Calculated properties

[DFT (r2SCAN)] Hf3Co6Ga2 (Im-3m): total magnetic moment per atom = 0.5 μ_B/atom
[HSEsol] Li2Ba3Te2F4 (I4/mmm): total magnetic moment per atom = 0.0 μ_B/atom